DFT results

At the r2SCAN level, Sc₆Co₂Ge in Immm shows a states at the Fermi level of 0.47 per eV per atom. At the r2SCAN level, Sc2Pt2Ag in P4/mbm shows a states at the Fermi level of 0.64 per eV per atom. At the r2SCAN level, Sr₆Pd₂Au in P3̄1m shows a states at the Fermi level of 0.58 per eV per atom. At the r2SCAN level, Sr₂Pt₂Al in Immm shows a states at the Fermi level of 0.38 per eV per atom. At the r2SCAN level, LaYRh₆B₄ in Pmmm shows a states at the Fermi level of 0.41 per eV per atom. At the r2SCAN+rVV10 level, YAgUS₄ in Imma shows a states at the Fermi level of 0.089 per eV per atom. At the r2SCAN level, Co₃Si in Fm3̄m shows a states at the Fermi level of 0.70 per eV per atom. At the r2SCAN level, Ni₃Pt₄Si in I4/mmm shows a states at the Fermi level of 1.00 per eV per atom. According to r2SCAN, ThCoGa in P6̄2m has a states at the Fermi level of 0.66 per eV per atom. At the r2SCAN level, SrAuIn4 in Pmma shows a states at the Fermi level of 0.42 per eV per atom. According to r2SCAN, Y₃Mg₃ZnGa₂ in P6̄2m has a states at the Fermi level of 0.39 per eV per atom. At the r2SCAN level, TaRu₂Rh in P4/mmm shows a states at the Fermi level of 0.93 per eV per atom. According to r2SCAN, Mg₄Ir₇Si₆ in Im3̄m has a states at the Fermi level of 0.43 per eV per atom. According to r2SCAN, Y₄MnZn in P1̄ has a states at the Fermi level of 0.79 per eV per atom. At the r2SCAN level, Y₃Cu₅ in Cmcm shows a states at the Fermi level of 0.62 per eV per atom. According to r2SCAN, TiV5Pd2 in P-4m2 has a states at the Fermi level of 0.97 per eV per atom.